Q: What does MACE-MPA-0 (machine-learned potential) give for MnFePd6 (P4/mmm)?
A: The unit-cell volume is 121.0 Å³ and the number of formula units Z is 1.

Q: What does PET-MAD-S 1.6 (machine-learned potential) give for LaF3 (P6_3/mmc)?
A: The volume of the unit cell is 110.0 Å³ and the number of atoms in the cell is 8.